orthorhombic CS$_{2}$ (space group No. 64) by PET-OMat-S+D3(BJ) (machine-learned potential) => unit cell volume 307.8 Å³, number of formula units Z 4, volume per atom 25.65 Å³
orthorhombic KInS (potassium indium sulfide) (space group No. 62) by HSE06 hybrid DFT => volume of the unit cell 330.7 Å³, number of formula units Z 4
monoclinic Sc$_{5}$YN$_{6}$ (scandium yttrium nitride) (space group No. 10) by HSE06 hybrid DFT => unit cell volume (Z = 1) 142.2 Å³
monoclinic Ca$_{2}$Sb$_{2}$O$_{7}$ (space group No. 12) by mBEEF (remark: doubtful: the cell isn't fully relaxed) => unit-cell volume (Z = 2) 363.3 Å³
tetragonal NaF (sodium fluoride) (space group No. 139) by rVV10 (remark: doubtful: two programs disagree under rVV10) => cell volume 130.0 Å³, number of atoms in the cell 8, volume per atom 16.25 Å³
monoclinic C$_{2}$H$_{5}$N$_{9}$O (space group No. 14) by r2SCAN+rVV10 => volume of the conventional unit cell 635.1 Å³, number of atoms in the cell 68, volume per atom 9.340 Å³
BaSnS2 (space group P21/c) by DFT-LDA => unit cell volume 437.1 Å³, number of atoms in the cell 16
chalcopyrite ZnGeP2 (space group I-42d) by PBE+U => unit cell volume (16 atoms) 327.9 Å³
orthorhombic Ti$_{6}$ON$_{2}$ (space group No. 58) by r2SCAN+rVV10 => conventional cell volume (Z = 2) 218.5 Å³
monoclinic Ti$_{13}$Ca$_{14}$H$_{4}$O$_{38}$ (space group No. 6) by r2SCAN+U => cell volume V 786.6 Å³, number of atoms in the cell 69, volume per atom 11.40 Å³
monoclinic Sr$_{2}$TeSeV$_{4}$O$_{16}$ (space group No. 12) by optB88-vdW => conventional cell volume 729.9 Å³, number of atoms in the cell 48
Si4SSe7 (space group C2) by DFT (PBE) => volume of the unit cell 646.9 Å³, number of atoms in the cell 24
monoclinic Os$_{2}$Ca$_{2}$Ge$_{2}$C (space group No. 12) by vdW-DF3-opt2 => cell volume (14 atoms) 251.7 Å³
tetragonal intermetallic Mo$_{2}$Ag$_{2}$Cu (space group No. 107) by r2SCAN meta-GGA => unit-cell volume (Z = 2) 152.4 Å³
Mg2Ni2Zn (space group P4/mbm) by r2SCAN meta-GGA => unit cell volume 147.9 Å³, number of formula units Z 2
trigonal Cd$_{2}$PbSSe$_{2}$ (space group No. 156) by r2SCAN-L => conventional cell volume (6 atoms) 145.5 Å³, volume per atom 24.26 Å³
hexagonal SrPt$_{3}$Si$_{2}$ (strontium platinum silicide) (space group No. 191) by TM => unit cell volume (6 atoms) 103.9 Å³
monoclinic Bi$_{2}$MnFeO$_{6}$ (bismuth manganese iron oxide) (space group No. 7) by r2SCAN+U => volume of the conventional unit cell (Z = 2) 250.2 Å³
BaCoS2O8 (space group C2/m) by DFT (PBEsol) => unit-cell volume 327.6 Å³, number of formula units Z 2, volume per atom 13.65 Å³
orthorhombic Na$_{2}$ZnAs (sodium zinc arsenide) (space group No. 63) by DFT (PBE) => volume of the unit cell (16 atoms) 366.7 Å³, volume per atom 22.92 Å³
tetragonal SnGeO$_{4}$ (space group No. 119) by DFT (PBEsol) => conventional cell volume 145.8 Å³, number of formula units Z 2, volume per atom 12.15 Å³
monoclinic HgMoO$_{4}$ (mercury molybdenum oxide) (space group No. 15) by r2SCAN+D3(BJ)-ATM => cell volume V (24 atoms) 327.2 Å³, volume per atom 13.63 Å³
Fe2Au3Ni3 (space group P-4m2) by DFT (PBE) => unit cell volume (Z = 1) 112.0 Å³
B2H5Cl (space group P21) by r2SCAN+D4 => unit cell volume (Z = 2) 203.4 Å³, volume per atom 12.71 Å³